Computed values

GaCr3Mn2S8 in No. 166
functional: HSE06 hybrid DFT
remark: not the ground state
unit cell volume (hexagonal axes): 791.0 Å³
number of formula units Z: 3

La4GeAsSe2 in No. 65
functional: SevenNet-0 (machine-learned potential)
unit cell volume (16 atoms): 468.1 Å³

Au3Ni in No. 123
functional: r2SCAN meta-GGA
unit cell volume (4 atoms): 62.88 Å³

HfZnO3 in No. 161
functional: DFT (PBE)
unit cell volume (hexagonal axes): 352.2 Å³
number of atoms in the cell: 30